DFT results

Formula & Symmetry & Functional & Result \\
\hline
strontium selenogallate & Fddd & r2SCAN & volume of the conventional unit cell 6082 Å³; number of formula units Z 32; volume per atom 27.15 Å³ \\
Ge$_{4}$SnSe$_{2}$Te$_{3}$ & R3m & PBEsol & volume of the conventional unit cell (hexagonal axes) 755.2 Å³; number of formula units Z 3; volume per atom 25.17 Å³ \\
Ga3NPAs & Imm2 & HSE06 & volume of the conventional unit cell (Z = 2) 212.0 Å³ \\
dimagnesium silicate & I-42d & rigid-ion Morse (force field) & volume of the conventional unit cell (28 atoms) 325.1 Å³; volume per atom 11.61 Å³ \\
antiperovskite Ba$_{3}$SnO & Pm-3m & HSE06 & volume of the conventional unit cell 162.8 Å³; number of atoms in the cell 5 \\
stibioclaudetite (SbAsO$_{3}$) & P2$_{1}$/c & PBE+D3(BJ) & volume of the conventional unit cell 318.1 Å³; number of formula units Z 4 \\
LiCs$_{2}$SbI$_{6}$ & P4/mmm, tetragonal & LDA & volume of the conventional unit cell 398.8 Å³; number of atoms in the cell 10 \\
magnesium germanium diphosphide & I-42d & rMS-RPBEl & volume of the conventional unit cell 360.0 Å³; number of atoms in the cell 16 \\